Computed values

| compound | functional | relative energy vs. the wurtzite polymorph [meV atom⁻¹] |
|---|---|---|
| B1 zinc oxide | PBE+U | 138.9 |